DFT results

## beta-trisilicon tetranitride, Si–O defect pair (Si_N–O_i)
r2SCAN meta-GGA results
remark: Si_N–O_i can rearrange into a lower defect; the host may rearrange around O_i(-2)
binding energy of the complex for Si_N^+ + O_i^2- ⇌ (Si_N-O_i)^- (positive if bound): 3.23 eV
binding energy of the complex for Si_N^- + O_i^2- ⇌ (Si_N-O_i)^3- (positive if bound): -0.06 eV

## diamond-cubic germanium (space group Fd-3m), As–S defect pair (As_Ge–S_Ge)
HSE06 hybrid DFT results
binding energy of the complex for As_Ge^+ + S_Ge^0 ⇌ (As_Ge-S_Ge)^+ (positive if bound): 1.04 eV

## alpha-aluminum(III) oxide (space group R-3c), Zn–Cu defect pair (Zn_Al–Cu_i)
r2SCAN meta-GGA results
remark: the host may rearrange around Zn_Al–Cu_i(-2); Zn_Al–Cu_i can rearrange into a lower defect; the host may rearrange around Cu_i(-1)
binding energy of the complex for Zn_Al^- + Cu_i^- ⇌ (Zn_Al-Cu_i)^2- (positive if bound): 0.10 eV

## MgO (space group Fm-3m), vacancy of Mg next to a vacancy of Mg
PBE0 results
remark: v_Mg–v_Mg(-4) may not be converged
binding energy of the complex for Vac_Mg^2- + Vac_Mg^2- ⇌ (Vac_Mg-Vac_Mg)^4- (positive if bound): -1.79 eV

## monoclinic HfO2 (space group P21/c), C on O's site next to Lu on Hf's site
HSE06 hybrid DFT results
binding energy of the complex for EF at midgap (positive if bound): 1.07 eV
binding energy of the complex for EF at the CBM (positive if bound): -0.88 eV
binding energy of the complex for neutral defects (positive if bound): 3.13 eV

## CuAu-I ordered InGaAs2 (space group P-4m2), C on As's site next to C on As's site, an ordered alloy
HSE06 hybrid DFT results
binding energy of the complex for C_As^- + C_As^- + 4 h⁺ ⇌ (C_As-C_As)^2+ (positive if bound): 1.49 eV
binding energy of the complex for C_As^- + C_As^- ⇌ (C_As-C_As)^2- (positive if bound): -0.32 eV

## monoclinic zirconium(IV) oxide (space group P21/c), La–La defect pair (La_Zr–La_Zr)
HSE06 hybrid DFT results
remark: the host may rearrange around La_Zr–La_Zr(0)
binding energy of the complex for neutral defects (positive if bound): 0.85 eV

## elemental silicon-I, Ge–C defect pair (Ge_Si–C_i)
HSE06 hybrid DFT results
binding energy of the complex for EF at the VBM (positive if bound): 0.08 eV
binding energy of the complex for EF at midgap (positive if bound): 0.08 eV
binding energy of the complex for EF at the CBM (positive if bound): 0.08 eV
binding energy of the complex for neutral defects (positive if bound): 0.08 eV

## beta-gallium sesquioxide, N–Ga defect pair (N_O–Ga_i)
HSE06 hybrid DFT results
binding energy of the complex for N_O^- + Ga_i^3+ ⇌ (N_O-Ga_i)^2+ (positive if bound): 2.22 eV
binding energy of the complex for N_O^- + Ga_i^+ ⇌ (N_O-Ga_i)^0 (positive if bound): 1.05 eV

## 4H-carborundum, Sc–F defect pair (Sc_Si–F_i)
HSE06 hybrid DFT results
binding energy of the complex for Sc_Si^0 + F_i^+ ⇌ (Sc_Si-F_i)^+ (positive if bound): 1.43 eV
binding energy of the complex for Sc_Si^- + F_i^+ ⇌ (Sc_Si-F_i)^0 (positive if bound): 1.48 eV
binding energy of the complex for Sc_Si^- + F_i^- ⇌ (Sc_Si-F_i)^2- (positive if bound): 0.16 eV

## zinc-blende indium monophosphide, Si–vacancy defect pair (Si_In–Vac_P)
HSE06 hybrid DFT results
binding energy of the complex for EF at the VBM (positive if bound): -1.06 eV
binding energy of the complex for EF at midgap (positive if bound): -0.53 eV
binding energy of the complex for EF at the CBM (positive if bound): 0.18 eV
binding energy of the complex for neutral defects (positive if bound): 0.58 eV

## HfZrO4 (space group Pc), La on Hf's site next to Ta on Hf's site, an ordered alloy
HSE06 hybrid DFT results
remark: the host may rearrange around La_Hf–Ta_Hf(+2); the host may rearrange around La_Hf(+2)
binding energy of the complex for Fermi level at the host's own trapped hole's level (positive if bound): -0.09 eV

## hafnium(IV) silicate (HfSiO4) (space group I41/amd), P–P defect pair (P_Si–P_Si)
PBE0 results
remark: some electrons of P_Si–P_Si(-4) may be the host's own; P_Si–P_Si(-4) may not be converged; some electrons of P_Si(-3) may be the host's own
binding energy of the complex for P_Si^3- + P_Si^- ⇌ (P_Si-P_Si)^4- (positive if bound): -0.28 eV

## C-type yttrium sesquioxide, Hf–N defect pair (Hf_Y–N_O)
HSE06 hybrid DFT results
remark: Hf_Y–N_O(+5) may not be converged
binding energy of the complex for Fermi level at the host's own trapped hole's level (positive if bound): -0.93 eV

## h-boron nitride, Al–vacancy defect pair (Al_B–Vac_B)
r2SCAN meta-GGA results
remark: v_B can rearrange into a lower defect
binding energy of the complex for Al_B^0 + Vac_B^- ⇌ (Al_B-Vac_B)^- (positive if bound): 1.37 eV

## wurtzite gallium mononitride, As–As defect pair (As_N–As_N)
HSE06 hybrid DFT results
binding energy of the complex for EF at the VBM (positive if bound): 1.56 eV
binding energy of the complex for EF at midgap (positive if bound): -0.02 eV
binding energy of the complex for EF at the CBM (positive if bound): -0.02 eV
binding energy of the complex for neutral defects (positive if bound): -0.02 eV

## α-quartz silicon(IV) oxide (space group P3221), C–S defect pair (C_Si–S_O)
HSE06 hybrid DFT results
remark: C_Si–S_O can rearrange into a lower defect
binding energy of the complex for EF at midgap (positive if bound): 0.91 eV
binding energy of the complex for neutral defects (positive if bound): 0.91 eV